Calculated properties

SrAg3Al in No. 63 was studied in r²SCAN, where its orbital-resolved DOS at EF for Sr 4d (eV⁻¹ per Sr atom) equals 0.54, its orbital-resolved DOS at EF for Ag 4d (eV⁻¹ per Ag atom) equals 0.042 and its orbital-resolved DOS at EF for Al 3p (eV⁻¹ per Al atom) equals 0.51.

Pb2UF8 in I4/mmm was studied in r2SCAN+U, where its hole eff. mass (ab plane) equals 6.7 m_0 and its hole mass parallel to the c-axis equals 3.2 m_0.

CrSiF6·4H2O in No. 14 was studied in r2SCAN+U+rVV10, where its phonon free energy at 50 K equals 168 meV atom⁻¹, its phonon free energy at 100 K equals 167 meV atom⁻¹, its phonon free energy at 200 K equals 160 meV atom⁻¹, its phonon free energy at 298 K equals 147 meV atom⁻¹, its phonon free energy at 600 K equals 80 meV atom⁻¹ and its phonon free energy at 1000 K equals -53 meV atom⁻¹.

BaHg in Pm-3m was studied in r²SCAN, where its Re(ε) at 633 nm equals -8.1 and its dielectric loss factor ε″ at 633 nm wavelength equals 11.

Within HSE, a S-site vacancy next to an O-on-S substitution in molybdenite (MoS2) in No. 194 is found to have a complex binding energy (Fermi energy at the valence band edge, energy released on pairing) of 0.10 eV, a complex binding energy (Fermi energy at mid-gap, energy released on pairing) of 0.10 eV, a complex binding energy (Fermi energy at the conduction band edge, energy released on pairing) of 0.07 eV and a complex binding energy (neutral pair from neutral constituents, energy released on pairing) of 0.10 eV.

Within r²SCAN, Gd2Rh2Cd in No. 71 is found to have a bare Drude plasma energy of 3.88 eV, a lowest principal unscreened plasma frequency of 3.55 eV, a lowest plasmon energy of 11.85 eV, a solar absorptivity of the opaque material of 45 %, a visible light transmission (VLT) through a 10 nm film of 28 % and a spectral extent of optical hyperbolicity of 0.00 eV.

Ba3PdGa3 in No. 63 was studied in r²SCAN, where its zz component of the Pd electric-field-gradient tensor in its principal axis system equals 13.9 ×10²¹ V/m², its palladium electric field gradient (EFG) asymmetry parameter equals 0.66, its unsigned quadrupole coupling constant (QCC) of Pd equals 222 MHz and its highest pure quadrupole resonance frequency of palladium equals 62.2 MHz.

Within r2SCAN+rVV10, As10Te3 in No. 166 is found to have a mean atoms-in-molecules (AIM) charge on As of 0.03 e and a mean atoms-in-molecules (AIM) charge on Te of -0.10 e.

Electrons in DyCu4In in F-43m was studied in HSE, where its thermopower S with 1e+18 carriers/cm³ at 900 K equals 26 μV K⁻¹, its thermopower S with 1e+19 carriers/cm³ at 900 K equals 23 μV K⁻¹ and its thermopower S with 1e+20 carriers/cm³ at 900 K equals -14 μV K⁻¹.

beta′-As2Te3 in No. 11 was studied in r2SCAN with spin–orbit coupling (remark: The undoped crystal's own electrons and holes change the coefficient by 10 μV/K or more up to 10¹⁹ per cm³ at 600 K and up to 10²⁰ at 900 K, and the second set's often at heavier doping and lower temperature too. Those values, of which some even have their sign reversed, hang on the gap, and on giving electrons and holes the same relaxation time. r2SCAN usually makes a gap too narrow. In the DFT code and without spin-orbit coupling, HSE06 gives these bands a gap of 0.62 eV), where its electrical conductivity divided by relaxation time (undoped, third-best conducting axis, 300 K) equals 0.0056 ×10¹⁸ per Ω m s, its electrical conductivity divided by relaxation time (undoped, third-best conducting axis, 600 K) equals 0.31 ×10¹⁸ per Ω m s and its electrical conductivity divided by relaxation time (undoped, third-best conducting axis, 900 K) equals 1.5 ×10¹⁸ per Ω m s.

Within HSE, C13H18BrNO2 in P-1 is found to have a theoretical electronic band gap of 3.82 eV.

ZnGe2Cl6 in No. 15 was studied in r2SCAN+rVV10, where its formation energy per atom equals -1.08 eV/atom.

Within r²SCAN, Y2NiRu3 in R-3m is found to have an electron–phonon mass-enhancement parameter λ of 0.50, a share of the total EPC constant due to the three lowest-frequency phonon branches of 28 %, a Tc of 1.1 K, a superconducting Tc from anisotropic theory of 2.1 K, a Tc (McMillan) of 1.2 K and a critical temperature Tc estimated with the Allen–Dynes equation of 1.2 K.

Within r2SCAN+rVV10, YSbSe4 in P21/m is found to have a mass per unit volume of 5.42 g/cm³, a decomposition energy ΔEd (compound minus competing phases) of 34 meV atom⁻¹ and a cohesive energy of 4.01 eV/atom.

Within r2SCAN+rVV10, the BaTiF6(11-20)/BaSnF6(11-20) interface is found to have an ideal work of separation of 0.781 J/m2, a minimum distance across the interface d_min of 2.69 Å and an interface dipole barrier of 0.0815 eV.

Within r2SCAN+rVV10, K11Cd2Sb5 in No. 2 is found to have an electron effective mass mn* (density of states) of 0.19 m_0, an effective density of states in the conduction band at room temperature of 2e+18 cm^-3, a splitting between the lowest and second-lowest conduction bands of 0.48 eV, a mh of 9.9 m_0, a hole density-of-states effective mass of 9.0 m_0 and an effective DOS Nv (T = 300 K) of 6.7e+20 cm^-3.

An isolated Ga impurity in CaF2-type CoSi2 was studied in r²SCAN (remark: it replaces Si), where its solution enthalpy at the solid solubility limit equals 0.51 eV and its volume change of the host lattice equals 3.3 Å³ per solute atom.

GeAsSe glass (atomic ratio Ge:As:Se = 34:33:33) was studied in r2SCAN with HSE06's shift (remark: a learned potential made the glass), where its index of refraction at 1550 nm equals 3.775.

Within r²SCAN, InRuSbO6 in No. 102 is found to have a ∂Eg/∂p of -0.3 meV/GPa, a theoretical dE_g/d ln V of 0.07 eV, a theoretical direct band gap deformation potential ∂Eg,dir/∂ln V of -0.10 eV, a log-log slope of magnetic moment versus volume of 0.19 and a bulk modulus B of 212 GPa.

Mn2Mo in No. 69 was studied in GAM (remark: doubtful), where its electronic DOS in a window of about ±0.4 eV centered on the Fermi energy equals 1.118 states/eV per atom, its spin polarization near the Fermi level equals -28.40 % and its highest spin moment of any atom equals 3.328 μ_B.

AlSbO4 in No. 109 was studied in r²SCAN, where its electron effective mass mn* (density of states) equals 0.33 m_0, its effective density of states in the conduction band at room temperature equals 4.7e+18 cm^-3, its splitting between the lowest and second-lowest conduction bands equals 2.35 eV, its mh equals 1.5 m_0, its hole density-of-states effective mass equals 1.4 m_0 and its effective DOS Nv (T = 300 K) equals 4.4e+19 cm^-3.

CrMn2Ni in No. 225 (biaxial ε∥ = +1.2%, (001) plane) was studied in PBEsol+SOC (remark: doubtful), where its electronic DOS in a window of about ±0.2 eV centered on the Fermi energy equals 1.102 states/eV per atom, its highest spin moment of any atom equals 2.447 μ_B and its maximum magnitude of the site-projected orbital moment equals 0.042 μ_B.

Within r²SCAN, Mg5RuZn6 in No. 65 is found to have a 4d-projected electron count per Ru site in the occupied bands of 8.1, an occupied Ru 4d band centre relative to EF of -1.87 eV, a 3d-projected electron count per Zn site in the occupied bands of 10 and an occupied Zn 3d band centre relative to EF of -7.66 eV.

Ca3MoO5 in No. 12 was studied in HSE, where its theoretical electronic band gap equals 1.66 eV.